Simulation summary

According to r2SCAN meta-GGA, rhombohedral Hf2Fe3Co in R-3m, #166 has a plasma frequency of 3.92 eV, a Fermi velocity vF (rms) of 3.97 ×10⁵ m/s, a ρ·λ of 13.2 ×10⁻¹⁶ Ω m², a minimum unscreened plasma frequency of 3.88 eV, a Drude plasma energy (maximum over directions) of 4.01 eV and a figure of merit ρλ along the optimal transport axis of 12.7 ×10⁻¹⁶ Ω m².